DFT results

Compound & Symmetry & Case & Method & Remark & Result \\
\hline
Ba$_{2}$MgAsSb & - & (100)-oriented film, approximately 10 Å thick, indexed in the ordered unit cell, with Sr on the outermost Ba sites & HSE12s & - & computed smallest direct gap 1.210 eV \\
Sc$_{4}$CoBi & C2/c, #15 & - & r²SCAN & - & plasma frequency 1.22 eV; rms Fermi velocity 1.72 ×10⁵ m/s; resistivity times mean free path 61.5 ×10⁻¹⁶ Ω m²; lowest plasma frequency 0.68 eV; highest plasma frequency 1.63 eV; resistivity times mean free path along best axis 35.5 ×10⁻¹⁶ Ω m² \\
SrLaZnTl & Cmcm, #63 & - & r²SCAN & - & computed band gap 0.00 eV \\
Mg$_{2}$TaN$_{3}$ & C2/m, #12 & Ta on the Mg site, defect at 2d (0, 0.5, 0.5), synthesis conditions under which it forms most readily & r²SCAN with HSE06 band edges & further charges may be stable & formation energy with Fermi level in mid gap -1.86 eV \\
PbCdGeO$_{5}$ & C2/c, #15 & - & r²SCAN shifted to the HSE06 gap & - & computed onset above band gap 0.40 eV; onset of direct absorption at 10 per μm 3.60 eV; direct absorption at 589 nm 0.00 per μm; efficiency of an ideal solar cell 0.5 μm thick by direct absorption 7.8 % \\
Ga6P5Sb & Cm & - & r²SCAN & - & formation energy -0.30 eV per atom \\
SrNb$_{2}$O$_{6}$ & P2$_{1}$/c, #14 & Sr-site Tb, in the growth limit that most favours this defect & r²SCAN with HSE06 band edges & further charges may be stable & formation energy with Fermi level at valence band top (charge +1) -3.69 eV \\
Cu2HgTiS4 & I-42m & +0.75% uniaxial strain along [100] & PBEsol & - & volume 19.7 Å³ per atom \\